Calculated properties

CuKCs₄O₂Te (space group #123) by GGA-PBEsol → cell volume V 313.9 Å³, number of formula units Z 1, volume per atom 34.87 Å³
SrCaTi2O6 (space group P4mm) by PBE+U (remark: doubtful) → unit-cell volume (10 atoms) 122.2 Å³
lanthanum gallium telluride (LaGaTe₃) (space group #2) by r2SCAN+rVV10 → unit cell volume 349.8 Å³, number of atoms in the cell 10
Mg-Zr-Au compound Mg₂ZrAu (space group #143) by r²SCAN → conventional cell volume 1452 Å³, number of atoms in the cell 72, volume per atom 20.17 Å³
Fe2GaAl3 (space group P4mm) by r²SCAN → volume of the unit cell 76.80 Å³, number of formula units Z 1
Ba-Ag-Bi compound BaAgBi (space group #194) by r²SCAN → volume of the conventional unit cell (Z = 2) 201.1 Å³
calcium molybdenum boride (CaMo₂B₆) (space group #191) by GGA-PBE → volume of the unit cell (Z = 1) 84.87 Å³
Zn2AlNO2 (space group Cmc21) by GGA-PBEsol → unit cell volume (24 atoms) 270.2 Å³
Mg-Hf-Ti compound MgHf₂Ti (space group #123) by GGA-PBEsol → unit cell volume (Z = 1) 81.68 Å³
Ca-Au-Pb-Bi compound Ca₄Au₂PbBi (space group #166) by GGA-PBE → cell volume V (hexagonal axes, Z = 3) 659.1 Å³, volume per atom 27.46 Å³
TiSTe (space group #187) by r2SCAN+D3(BJ) → cell volume V 137.3 Å³, number of atoms in the cell 6
Ta-W-Co compound Ta₃WCo₂ (space group #42) by GGA-PBEsol → unit-cell volume 353.4 Å³, number of formula units Z 4
Zn₂SbFe₃O₈ (space group #166) by PET-OMat-S (machine-learned potential) → conventional cell volume (hexagonal axes) 492.4 Å³, number of atoms in the cell 42
magnesium sulfide (MgS) (space group #160) by GGA-PBEsol → cell volume (hexagonal axes, 18 atoms) 406.1 Å³
Mg₂ScTi₃C₂Sn₂ (space group #69) by HSE → unit cell volume 641.5 Å³, number of formula units Z 4
palladium tantalum fluoride (PdTaF₆) (space group #139) by r²SCAN → cell volume (16 atoms) 322.4 Å³
cadmium gallium bismuth sulfide (CdGa₄Bi₄S) (space group #160) by r2SCAN+rVV10 → unit cell volume (hexagonal axes) 906.6 Å³, number of formula units Z 3
AlCuC₄N₄ (space group #215) by HSE → unit cell volume (10 atoms) 202.4 Å³
scandium aluminum nitride (Sc₃Al₂N₅) (space group #12) by SevenNet-0 (machine-learned potential) → unit-cell volume 207.6 Å³, number of atoms in the cell 20
yttrium scandium aluminum sulfide (Y₂ScAlS₆) (space group #146) by r²SCAN → volume of the unit cell (hexagonal axes) 655.3 Å³, number of formula units Z 3
zirconium iron hydride (ZrFeH₄) (space group #36) by r²SCAN → conventional cell volume (24 atoms) 173.5 Å³
hexagonal ZrP by RPBE → volume of the unit cell (8 atoms) 151.7 Å³
scandium nickel carbide (ScNiC₂) (space group #129) by r²SCAN → unit-cell volume 81.27 Å³, number of formula units Z 2
Ba-Sr-Ni-Sn compound BaSrNi₄Sn₂ (space group #187) by r²SCAN → unit cell volume (8 atoms) 179.3 Å³
AuAsTe (space group #8) by r2SCAN+D3(BJ) → unit cell volume (12 atoms) 293.0 Å³
Co-In-Ni compound CoIn₂Ni₂ (space group #107) by PET-OMat-S (machine-learned potential) → conventional cell volume 146.6 Å³, number of atoms in the cell 10
VSb₃Se₈ (space group #166) by rev-vdW-DF2 → cell volume V (hexagonal axes, Z = 3) 927.8 Å³, volume per atom 25.77 Å³
He (space group #194) by rVV10 (remark: doubtful: two programs disagree under rVV10) → unit-cell volume (2 atoms) 24.15 Å³
scandium oxide (Sc₂O) (space group #186) by GGA-PBEsol → unit cell volume 90.98 Å³, number of formula units Z 2
Hg₂Cd₂STe₃ (space group #25) by r²SCAN → volume of the unit cell 261.9 Å³, number of formula units Z 1
antifluorite Na₂Se by GGA-PBEsol → conventional cell volume 309.1 Å³, number of atoms in the cell 12
thallium zinc gallium selenide (TlZnGaSe₄) (space group #82) by optB86b-vdW → unit-cell volume (14 atoms) 369.0 Å³, volume per atom 26.36 Å³